Simulation summary

Crystal; Space group; Case; Method; Remark; Result; observed
Fe2Co3Ge; P-3m1, trigonal; -; DFT (PBEsol); -; "phonon-limited resistivity at 300 K along the best direction 6.75 μΩ cm; mean spin polarisation of a current that phonons alone scatter 95 %; size of the mean spin polarisation of a current that phonons alone scatter 95 %; largest spin polarisation along any direction of a current that phonons alone scatter 96 %"; -
double perovskite strontium aluminum tantalate; -; -1.2% [001] uniaxial strain; DFT (LDA); -; lowest optical phonon at the zone centre (negative if imaginary) -75.81 cm⁻¹; -
MgCdTe2; Pmn21; Ni on Mg's site; r2SCAN+rVV10 with HSE06 band edges; -; "transition level above valence band (+1/0) 0.15 eV; transition level below conduction band (+1/0) 2.20 eV; transition level above valence band (0/-1) 1.52 eV; transition level below conduction band (0/-1) 0.83 eV"; -
MgVF6; C2/m; -; DFT (PBEsol); -; volume 13.4 Å³/atom; -
Mg2FeTaO6; R3, rhombohedral; -; r2SCAN+U; -; "rms displacement at 298 K (O, c) 0.074 Å; rms displacement at 298 K (O, perpendicular to c) 0.069 Å"; -
MgZnTeSe; R3m, rhombohedral; Mg-site vacancy; r2SCAN+rVV10 with HSE06 band edges; further charges may be stable; "zero phonon line (electron capture at charge -1) 1.62 eV; relaxation energy (electron capture at charge -1) 0.47 eV; mean phonon energy (electron capture at charge -1) 17 meV; lower bound on the Huang Rhys factor (electron capture at charge -1) 28.4; classical barrier to nonradiative capture (electron capture at charge -1) 0.70 eV; emission peak if radiative (electron capture at charge -1) 1.15 eV"; -
InSnICl2; P1, triclinic; -; r2SCAN+rVV10; -; volume 33.5 Å³/atom; -
Sc6C2Sb3; I4/mmm, tetragonal; -; DFT (r2SCAN); -; "field gradient Vzz (C) -0.19 ×10²¹ V/m²; field gradient's asymmetry (C) 0.00"; -
LiYF4 (YLF); I4_1/a, tetragonal; -; BLYP; -; "elastic constant C33 145 GPa; elastic constant C44 36.6 GPa; elastic constant C66 26.0 GPa"; C33 156 GPa (tetragonal, single crystal, 298 K), C44 40.9 GPa (single crystal), C66 17.7 GPa (tetragonal, single crystal, 298 K)
TiReSi; P-62m, hexagonal; -; DFT (r2SCAN); -; "absorption of a small sphere in water (400 to 700 nm) 7.7 μm²/μm³; absorption of a small sphere in water (700 to 1350 nm) 2.2 μm²/μm³"; -
Ba2LaSe3; P-3m1, trigonal; -; r2SCAN+rVV10; -; "absorption of a small sphere in water (400 to 700 nm) 4.3 μm²/μm³; absorption of a small sphere in water (700 to 1350 nm) 21 μm²/μm³"; -
LaMg2AuSn; I4mm; -; DFT (r2SCAN); -; "electron phonon coupling lambda 0.35; three lowest branches share of lambda 42 %; superconducting temperature 0.00 K; superconducting temperature anisotropic 0.00 K; Sommerfeld coefficient with phonon enhancement 6.6 mJ/(K² mol of formula units); states of both spins at Fermi level 0.41 per eV per atom"; -
Sr3Cu2Si3; Cmcm, orthorhombic; -; DFT (r2SCAN); -; resistivity times mean free path along worst axis 75.5 ×10⁻¹⁶ Ω m²; -
CaTiPt2Al; I-4m2, tetragonal; -; DFT (r2SCAN); -; "electrons per atom (filled shells, Ti 3d) 2.8; band centre from the Fermi level (filled shells, Ti 3d) -2.45 eV; electrons per atom (filled shells, Pt 5d) 9.0; band centre from the Fermi level (filled shells, Pt 5d) -4.10 eV; electrons per atom (filled shells, Al 3p) 2.4; band centre from the Fermi level (filled shells, Al 3p) -3.52 eV"; -
BaOsH9; P6_3/mmc, hexagonal; -; DFT (r2SCAN); -; states at Fermi level with spin-orbit coupling 0.10 per eV per atom; -
ScAg4In; P6/mmm, hexagonal; -; DFT (r2SCAN); -; "field gradient Vzz (Sc) -2.58 ×10²¹ V/m²; field gradient's asymmetry (Sc) 0.00; quadrupole coupling size (Sc) 13.7 MHz; highest NQR line (Sc) 2.94 MHz; field gradient Vzz (Ag) 4.04 ×10²¹ V/m²; field gradient's asymmetry (Ag) 0.00"; -